First-principles data

DFT-PBEsol predicts that Li2BaSrP2 [P-3m1] has a softest optical mode frequency at q = 0 (negative if unstable) of 74.14 cm-1.
DFT-PBEsol predicts that Cs3Rb2LiSb2 [R-3m] has a softest optical mode frequency at q = 0 (negative if unstable) of 30.13 cm-1.
MACE-MPA-0 (machine-learned potential) gives ScNbRuFe [F-43m] a softest optical mode frequency at q = 0 (negative if unstable) of 162.2 cm-1.
DFT-HSE06 predicts that 211 MAX phase vanadium aluminum carbide (uniaxial [1-100] strain of +4.5%) has a softest optical mode frequency at q = 0 (negative if unstable) of 113.8 cm-1.
DFT-PBEsol gives SrMgSbH [P3m1] a softest optical mode frequency at q = 0 (negative if unstable) of 89.53 cm-1, an average ε_∞ of 9.551, a static refractive index n(0) averaged over directions of 3.091 and a n_e − n_o of -0.149.
DFT-PBEsol predicts that GeSi3 [P2/m] (biaxially strained by -1.5% in the (010) plane) has a softest optical mode frequency at q = 0 (negative if unstable) of 68.30 cm-1.
DFT-PBEsol predicts that MoRu4Co [R3] (+1.6% biaxial strain in the (0001) plane, other dimensions held) has a softest optical mode frequency at q = 0 (negative if unstable) of 145.4 cm-1.
DFT-r2SCAN predicts that Mn2OsSn [F-43m] (same cell size and shape as Mn2FeSn) has a softest optical mode frequency at q = 0 (negative if unstable) of 153.7 cm-1.